r²SCAN+U run on rhombohedral PbMnO3 (R-3, rhombohedral) finished: volume of the conventional unit cell (hexagonal axes) = 475.5 Å³, number of formula units Z = 6
DFT-PBEsol run on tetragonal BaRu2C2 (I4/mmm, tetragonal) finished: volume of the conventional unit cell (10 atoms) = 159.7 Å³
PET-OMat-S (machine-learned potential) run on orthorhombic Ti2TaMoSi4 (Pmm2, orthorhombic) finished: volume of the conventional unit cell = 120.5 Å³, number of formula units Z = 1
DFT-PBEsol run on monoclinic H4B2O4 (P21/c, monoclinic) finished: volume of the conventional unit cell (40 atoms) = 382.8 Å³
DFT (r2SCAN) run on orthorhombic MgAgSb (Pnma, orthorhombic) finished: volume of the conventional unit cell (12 atoms) = 269.2 Å³
DFT (r2SCAN) run on Ag14Sb12O37 (R3) finished: volume of the conventional unit cell (hexagonal axes, 189 atoms) = 2525 Å³
DFT (r2SCAN) run on SNAS (Sr3Al3NbSi2O14) finished: volume of the conventional unit cell (23 atoms) = 293.7 Å³, volume per atom = 12.77 Å³
AM05 run on RbCuC2 (P42/mmc) finished: volume of the conventional unit cell (8 atoms) = 203.6 Å³
DFT (r2SCAN) run on trigonal SrCrTeO6 (P312, trigonal) finished: volume of the conventional unit cell = 122.4 Å³, number of atoms in the cell = 9
r²SCAN+rVV10 run on monoclinic PbSn2GeTe4 (P2/m, monoclinic) finished: volume of the conventional unit cell = 248.1 Å³, number of atoms in the cell = 8
r²SCAN+rVV10 run on AuSc3O6 (P-1) finished: volume of the conventional unit cell (10 atoms) = 113.6 Å³, volume per atom = 11.36 Å³
DFT (r2SCAN) run on hexagonal LiCl (P63mc, hexagonal) finished: volume of the conventional unit cell (4 atoms) = 81.80 Å³, volume per atom = 20.45 Å³
r²SCAN+U run on cubic CoRh2O4 (Fd-3m, cubic) finished: volume of the conventional unit cell = 620.5 Å³, number of atoms in the cell = 56
DFT (r2SCAN) run on FeCoPt2 (Fm-3m) (remark: not the ground state) finished: volume of the conventional unit cell = 223.7 Å³, number of formula units Z = 4
BLYP run on chalcopyrite CuInTe2 finished: volume of the conventional unit cell (16 atoms) = 537.4 Å³
DFT (r2SCAN) run on orthorhombic Na2UMo2O10 (P212121, orthorhombic) finished: volume of the conventional unit cell = 988.2 Å³, number of atoms in the cell = 60, volume per atom = 16.47 Å³